{"formula": "zinc-doped GaSb with a dopant concentration of 10^18.6 cm⁻³, annealed at 400 °C after growth at 675 °C, an anion share of 0.85 and a hydrogen partial pressure of 10^−3 bar", "xc": "VASP (PBEsol with hybrid band edges)", "log10 of the holes per cm³": 18.63, "acceptor level [eV]": 0.0107, "supersaturation [eV]": -0.825}
{"formula": "solid solution of 42 mol% ZnS in ZnSe, N-doped at a level of 10^15.6 cm⁻³, grown under hydrogen (10^0 bar, 1000 °C, anion share 0.22) and thermally annealed at 450 °C", "xc": "VASP (PBEsol with hybrid band edges)", "remark": "hydrogen from H2 or its compound with the anion, whichever gives it the lower chemical potential", "log10 of the holes per cm³": 14.05, "log10 of the compensating charge per cm³": 14.86, "supersaturation [eV]": -0.771}
{"formula": "GaAs:Be ([Be] = 10^18.7 cm⁻³, growth temperature 900 °C, anion share 0)", "xc": "HSE (33% exact exchange) defect energies in mass action", "log10 of the holes per cm³": 18.70, "log10 of the compensating charge per cm³": 14.02, "supersaturation [eV]": -0.161}
{"formula": "Si, doped with 10^16 cm⁻³ Be, grown at 1200 °C", "xc": "Our DFT code (r2SCAN)", "log10 of the holes per cm³": 16.15, "acceptor level [eV]": 0.0543, "log10 of the compensating charge per cm³": 12.9, "supersaturation [eV]": -0.399}
{"formula": "SnS:Na ([Na] = 10^18.75 cm⁻³, growth temperature 500 °C, anion share 1)", "xc": "VASP (PBEsol with hybrid band edges)", "log10 of the holes per cm³": 19.33, "acceptor level [eV]": 0.00140, "log10 of the compensating charge per cm³": 12.5, "supersaturation [eV]": -0.413}
{"formula": "BAs:Be ([Be] = 10^18.75 cm⁻³, growth temperature 900 °C, anion share 0.5)", "xc": "VASP (PBEsol with hybrid band edges)", "log10 of the holes per cm³": 18.75, "log10 of the solubility per cm³": 19.22, "supersaturation [eV]": -0.222}
{"formula": "zinc-doped GaAs with a dopant concentration of 10^17.85 cm⁻³, annealed at 400 °C after growth at 900 °C, an anion share of 0.5 and a hydrogen partial pressure of 10^−1 bar", "xc": "VASP (PBEsol with hybrid band edges)", "log10 of the holes per cm³": 17.78, "log10 of the compensating charge per cm³": 14.84, "log10 of the solubility per cm³": 20.10, "supersaturation [eV]": -1.05}
{"formula": "4H-SiC, doped with 10^18.7 cm⁻³ Al, grown at 1600 °C with anion share 1", "xc": "VASP (PBEsol)", "log10 of the holes per cm³": 17.99, "log10 of the compensating charge per cm³": 12.61, "supersaturation [eV]": -0.926}
{"formula": "10^19.82 cm⁻³ B-doped silicon grown at a temperature of 1200 °C", "xc": "HSE (25% exact exchange in Si, 33% in Ge) defect energies with mass action", "log10 of the holes per cm³": 19.82, "supersaturation [eV]": 0.0735}
{"formula": "Si, doped with 10^20.4 cm⁻³ B, grown at 1200 °C", "xc": "HSE (25% exact exchange in Si, 33% in Ge) defect energies with mass action", "log10 of the holes per cm³": 20.40, "log10 of the solubility per cm³": 19.68, "supersaturation [eV]": 0.420}
{"formula": "MoS2 with dopant densities of 10^20 cm⁻³ for Nb and 10^19.8 cm⁻³ for Re after growth at 900 °C with anion share 0.75", "xc": "VASP (PBEsol)", "log10 of the holes per cm³": 19.55, "log10 of the solubility per cm³": 20.85, "supersaturation [eV]": -0.502}
{"formula": "GaAs, doped with 10^17 cm⁻³ Sn, grown at 600 °C with anion share 0", "xc": "Our DFT code (r2SCAN)", "log10 of the holes per cm³": 16.87, "acceptor level [eV]": 0.0916, "supersaturation [eV]": -0.298}
{"formula": "WS2:Ta ([Ta] = 10^20.7 cm⁻³, growth temperature 1100 °C, anion share 0.8)", "xc": "Our DFT code (r2SCAN)", "log10 of the holes per cm³": 20.70, "supersaturation [eV]": -0.0937}
{"formula": "4H-SiC crystal grown in hydrogen (10^−4 bar, 2200 °C, anion share 0.8) with Al incorporated at 10^20.5 cm⁻³ and then heat-treated at 1675 °C", "xc": "Our DFT code (r2SCAN)", "remark": "hydrogen from H2 or its compound with the anion, whichever gives it the lower chemical potential", "log10 of the holes per cm³": 20.50, "log10 of the solubility per cm³": 20.62, "supersaturation [eV]": -0.124}
{"formula": "CuBr, doped with 10^16.5 cm⁻³ Na, grown at 120 °C with anion share 1", "xc": "HSE (33% exact exchange) defect energies in mass action", "log10 of the holes per cm³": 18.74, "log10 of the solubility per cm³": 13.26, "supersaturation [eV]": 0.253}
{"formula": "10^19.63 cm⁻³ Ga-doped silicon grown at a temperature of 900 °C", "xc": "VASP (PBEsol)", "log10 of the holes per cm³": 19.63, "acceptor level [eV]": 0.0362, "supersaturation [eV]": -0.0739}